Q: What does PBE0 give for a calcium atom occupying a hafnium lattice site paired with an yttrium atom occupying a hafnium lattice site (Ca_Hf–Y_Hf) in monoclinic hafnium oxide (remark: the host may rearrange around Ca_Hf–Y_Hf(0); the host may rearrange around Ca_Hf(0))?
A: The E_bind (Ca_Hf^{0} + Y_Hf^{0} -> (Ca_Hf–Y_Hf)^{0}, positive if bound) is 0.80 eV.

Q: What does r2SCAN give for trigonal ScGa2RhO6 in P-3m1, trigonal?
A: The calculated minimum direct band gap is 2.27 eV.

Q: What does r2SCAN give for Y4Al2O9 in P21/c?
A: The Fröhlich polaron constant α of conduction electrons is 2.35, the electron-polaron binding energy Eb is 154 meV, the effective mass of the electron polaron is 0.81 m_e and the ⟨ħω_LO⟩ is 64 meV.

Q: What does r²SCAN+U+rVV10 give for monoclinic Rb3PbCr2Br9 in Cm, monoclinic?
A: The effective hole mass 20° away from the [101] direction is 0.81 m_e, the effective hole mass mh parallel to [10−1] is 1.9 m_e and the hole effective mass along the b axis is 1.9 m_e.

Task: estimate the r2SCAN result for orthorhombic CaLaTi2O6 in Pmn21, orthorhombic.
Answer: on-site magnetic moment m_Ti 0.32 μ_B

Q: What does r2SCAN give for tetragonal Ra2SnO4 in I4/mmm, tetragonal?
A: The calculated band-gap energy is 2.95 eV.

Q: What does M06-SX give for tetragonal Ta2W2Ru in I4/mmm, tetragonal?
A: The calculated band-gap energy is 0.00 eV.

Q: What does r²SCAN with spin–orbit coupling give for hole transport in rhombohedral Zn2InSbO6 in R3, rhombohedral?
A: The maximum PF/τ at room temperature is 21 ×10¹⁰ W/(m K² s), the maximum PF/τ at 600 K is 31 ×10¹⁰ W/(m K² s) and the maximum PF/τ at 900 K is 31 ×10¹⁰ W/(m K² s).